HSE06 hybrid DFT gives TlCu<sub>2</sub>NbS<sub>4</sub> (space group Ama2, No. 40) a theoretical band gap of 2.50 eV.
r2SCAN meta-GGA predicts that Ga<sub>3</sub>AlP<sub>4</sub> (space group I-42m, No. 121) has a mean Bader basin volume (Ga) of 14.8 Å³, a mean Bader basin volume (Al) of 6.3 Å³ and a mean Bader basin volume (P) of 28.0 Å³.
r2SCAN meta-GGA predicts that Cu6Au5In (space group Cmmm) has a theoretical band gap of 0.00 eV.
HSE06 hybrid DFT gives the (010) surface of MnTiVSe2S2 (space group Cm) (ending in MnTiVSe2S2 over MnTiVSe2S2, from the bulk band edges) a surface electron affinity of 4.87 eV.